{"compound": "Mg₂CdZn₂Te₅", "space_group": "I4̄m2", "method": "AMSET without the carriers' screening of phonons (r²SCAN's bands fitted to HSE06's, with spin-orbit coupling)", "share of polar phonons in the pure crystal's scattering of holes at 900 K [%]": 93, "ratio of the best axis's peak power factor with holes at 900 K by AMSET to the worst axis's at that doping": 6.0, "peak power factor with holes at 900 K by AMSET along the best axis [μW/(cm K²)]": 11.8, "conductivity with 10¹⁹ holes per cm³ at 900 K by AMSET [S/cm]": 11, "mobility with 10¹⁹ holes per cm³ at 900 K by AMSET [cm²/(V s)]": 7}